{"compound": "La3Y3Zn3AlGa2", "space_group": "Imm2", "method": "r²SCAN", "unit cell volume [Å³]": 599.0, "number of atoms in the cell": 24}
{"compound": "ScAlN2 (scandium aluminum nitride)", "space_group": "P3m1", "method": "revTPSS", "volume of the conventional unit cell [Å³]": 100.0, "number of formula units Z": 2}
{"compound": "Nd3HoO6 (neodymium holmium oxide)", "space_group": "R-3", "method": "r²SCAN", "cell volume V (hexagonal axes, 60 atoms) [Å³]": 993.6}
{"compound": "YScInN3 (yttrium scandium indium nitride)", "space_group": "Imm2", "method": "r²SCAN+rVV10", "volume of the conventional unit cell (Z = 2) [Å³]": 154.6, "volume per atom [Å³]": 12.88}
{"compound": "LaRhPdIn", "space_group": "P-3m1", "method": "r²SCAN", "volume of the conventional unit cell [Å³]": 172.9, "number of formula units Z": 2}
{"compound": "Nb2C (niobium carbide)", "space_group": "P-3m1", "method": "PET-OMAD-S (machine-learned potential)", "cell volume V [Å³]": 41.50, "number of atoms in the cell": 3, "volume per atom [Å³]": 13.83}
{"compound": "Rb2MoO4 (rubidium molybdenum oxide)", "space_group": "Fd-3m", "method": "PBEsol", "unit cell volume [Å³]": 1081, "number of formula units Z": 8, "volume per atom [Å³]": 19.31}
{"compound": "Ba2Sr6IrPd", "space_group": "Fm-3m", "method": "r²SCAN", "unit cell volume [Å³]": 1816, "number of atoms in the cell": 40}
{"compound": "Cu-Ir compound CuIr7", "space_group": "Fm-3m", "method": "GFN1-xTB (tight binding)", "volume of the unit cell (32 atoms) [Å³]": 479.2}
{"compound": "Ag2GeS3", "space_group": "P21/c", "method": "r²SCAN", "volume of the conventional unit cell (Z = 4) [Å³]": 533.8, "volume per atom [Å³]": 22.24}
{"compound": "LaCoN3", "space_group": "C2/m", "method": "PBEsol", "cell volume (20 atoms) [Å³]": 306.7}
{"compound": "W-Ti-Al compound WTiAl10", "space_group": "P312", "method": "r²SCAN+rVV10", "volume of the unit cell [Å³]": 184.6, "number of formula units Z": 1}
{"compound": "CaY3Te3I2", "space_group": "P3m1", "method": "r²SCAN+rVV10", "volume of the conventional unit cell [Å³]": 583.7, "number of atoms in the cell": 18, "volume per atom [Å³]": 32.43}
{"compound": "Ba2Bi2O5 (barium bismuth oxide)", "space_group": "P21/c", "method": "SevenNet-l3i5 (machine-learned potential)", "unit cell volume (Z = 2) [Å³]": 359.5}
{"compound": "Cu-Au-Sn compound CuAuSn", "space_group": "I4/mmm", "method": "PBE", "conventional cell volume [Å³]": 224.7, "number of formula units Z": 4}
{"compound": "Ta-Ni-Al compound TaNi6Al", "space_group": "P4/mmm", "method": "EAM (force field)", "unit cell volume (8 atoms) [Å³]": 95.90}